Simulation summary

| compound | symmetry | system | theory | result |
|---|---|---|---|---|
| SbOI (antimonyl iodide) | P4/nmm | - | r2SCAN+rVV10 | density 6.35 g/cm³; cohesive energy 3.28 eV/atom |
| TaGe₂ (tantalum digermanide) | - | (0001) film, about 11 Å thick, with As for the outermost Ge | PBEsol | mean distance to the nearest neighbour 2.636 Å; height between the outermost atoms 9.338 Å; distance from a replaced site to the nearest atom of the rest of the film 2.751 Å |
| ZrNbCN | P4/mmm | - | r2SCAN | density 7.46 g/cm³; energy above competing phases 55 meV/atom; cohesive energy 7.36 eV/atom; states at Fermi level 0.36 per eV per atom |
| β′-MgAg | - | +2.4% biaxial strain in the (110) plane, other dimensions held | PET-OMAD-S (machine-learned potential) | energy relative to the unstrained cell 9.433 meV/atom; mean in-plane stress, positive in tension 3.340 GPa |